Simulation summary

formula, symmetry, functional, specific heat (300 K) [J g⁻¹ K⁻¹]
bixbyite-type Fe2O3, -, r²SCAN+U, 0.612
strontium hafnium oxide SrHfO3, Pnma, DFT (r2SCAN), 0.330
As7Ga8N, F-43m, DFT (r2SCAN), 0.337
orthorhombic Ba2In2O5, -, DFT (r2SCAN), 0.335